Simulation summary

When NaMgCd3P3 (P21/m) is calculated with PBEsol, the total magnetic moment per formula unit is 0.00 μB.